First-principles data

Calculations on Zn6S5O (Pm) with MACE-MPA-0 (machine-learned potential) yield a Voigt–Reuss–Hill shear modulus of 30.84 GPa, an E_Hill of 80.87 GPa, a highest Gamma-point phonon wavenumber of the calculated cell of 433.3 cm-1, a mixing energy relative to ZnO and ZnS in the R3m structure of 54.39 meV/atom, a νH of 0.311 and a longitudinal sound velocity vl (polycrystalline) of 5.174 km s⁻¹.